monoclinic BaP3 in C2/m, #12, at 300 K by r2SCAN → median group speed of heat-carrying modes in the direction of poorest heat conduction 1.8 km/s, κ-weighted median phonon lifetime for transport along the least conductive direction 19 ps
trigonal HgAs2O6 in P-31m, #162, at 300 K by r2SCAN → median group speed of heat-carrying modes in the direction of poorest heat conduction 1.9 km/s, κ-weighted median phonon lifetime for transport along the least conductive direction 11 ps
trigonal SrAs2O6 in P-31m, #162, at 600 K by r2SCAN → median group speed of heat-carrying modes in the direction of poorest heat conduction 2.1 km/s, κ-weighted median phonon lifetime for transport along the least conductive direction 6.0 ps
LaAs2P3 in P21/m, at 600 K by r2SCAN → median velocity of phonons carrying heat along the best-conducting direction 2.3 km/s, median τ of heat-carrying phonons along the κ_max direction 4.2 ps
AgIn5Se8 in P-42m, at 300 K by r2SCAN+rVV10 → median group speed of heat-carrying modes in the direction of poorest heat conduction 1.1 km/s, κ-weighted median phonon lifetime for transport along the least conductive direction 40 ps
GaRhS3 in Pnma, at 300 K by r2SCAN → median group speed of heat-carrying modes in the direction of poorest heat conduction 1.6 km/s, κ-weighted median phonon lifetime for transport along the least conductive direction 82 ps
tetragonal cupric oxide (CuO) in I4/m, #87, at 600 K by r2SCAN → median velocity of phonons carrying heat along the best-conducting direction 2.7 km/s, median τ of heat-carrying phonons along the κ_max direction 8.5 ps
trigonal YSiTe3 in P-31m, #162, at 300 K by r2SCAN+rVV10 → median velocity of phonons carrying heat along the best-conducting direction 1.5 km/s, median τ of heat-carrying phonons along the κ_max direction 24 ps
monoclinic BaMn2O(PO4)2 in C2, #5, at 300 K by r2SCAN+U → median velocity of phonons carrying heat along the best-conducting direction 2.2 km/s, median τ of heat-carrying phonons along the κ_max direction 5.1 ps
monoclinic lead dioxide (PbO2) in C2/m, #12, at 300 K by r2SCAN → median group speed of heat-carrying modes in the direction of poorest heat conduction 1.2 km/s, κ-weighted median phonon lifetime for transport along the least conductive direction 20 ps
trigonal CaSnTeO6 in P312, #149, at 300 K by r2SCAN → median velocity of phonons carrying heat along the best-conducting direction 2.6 km/s, median τ of heat-carrying phonons along the κ_max direction 13 ps
Mg3InGaO6 in R3m, at 300 K by r2SCAN → median velocity of phonons carrying heat along the best-conducting direction 2.7 km/s, median τ of heat-carrying phonons along the κ_max direction 12 ps
orthorhombic Ta2Ni3S8 in Pbam, #55, at 300 K by r2SCAN → median group speed of heat-carrying modes in the direction of poorest heat conduction 1.7 km/s, κ-weighted median phonon lifetime for transport along the least conductive direction 88 ps
monoclinic Ba2(CN2)Cl2 in C2/m, #12, at 300 K by r2SCAN+rVV10 → median phonon group velocity (heat-carrying modes) 1.9 km/s
CrGeS3 in P21/m, at 300 K by r2SCAN+rVV10 → median velocity of phonons carrying heat along the best-conducting direction 2.6 km/s, median τ of heat-carrying phonons along the κ_max direction 8.8 ps
orthorhombic potassium cadmium trichloride (KCdCl3) in Pnma, #62, at 300 K by r2SCAN+rVV10 → median velocity of phonons carrying heat along the best-conducting direction 1.3 km/s, median τ of heat-carrying phonons along the κ_max direction 3.4 ps